DFT-r2SCAN gives MoLa2O6 (Ccce, No. 68) a net moment of 0.00 μB/formula unit.

DFT-r2SCAN gives Co2Nb4C (Fd-3m, No. 227) a net moment of 3.59 μB/formula unit.

DFT-PBEsol gives CrRb3Cl6 (I4/mmm, No. 139) (remark: another spin order may be lower) a net moment of 3.0 μB/formula unit.

r²SCAN+rVV10 predicts that 1T-hafnium ditelluride (P-3m1, No. 164) has a net moment of 0.00 μB/formula unit.

optB88-vdW predicts that NbCrN2 (P-6m2, No. 187) (remark: other calculations of this phase find no net moment) has a net moment of 0.71 μB/formula unit.

r²SCAN+D4 gives ScNi2 (Fd-3m) a net moment of 0.00 μB/formula unit.

DFT-HSE06 gives AlY3O6 (R-3, No. 148) a net moment of 0.00 μB/formula unit.

DFT-r2SCAN gives MnCo2Ti (Fm-3m, No. 225) (remark: doubtful) a net moment of 4.99 μB/formula unit.

DFT-HSE06 gives Mg3V2O8 (magnesium orthovanadate) (R-3m, No. 166) a net moment of 0.00 μB/formula unit.

HSE06+D3 predicts that W2BiEuO9 (Pnma, No. 62) has a net moment of 6.00 μB/formula unit.

DFT-r2SCAN gives BeCN2 (I-4m2, No. 119) a net moment of 0.00 μB/formula unit.

DFT-PBEsol gives NbHf2VO8 (Cmm2, No. 35) (remark: another spin order may be lower) a net moment of 2.00 μB/formula unit.